Computed values

According to r2SCAN meta-GGA, a Cᵢ center in Ni₁₆Nb₆Ge₃As₄ [R-3m] has a binding energy of an extra carbon atom to the host lattice of -0.38 eV, a relaxation volume of one C interstitial of -0.1 Å^3 and a total magnetic moment of the cell with one extra C atom relative to the pristine cell of 0.00 μ_B.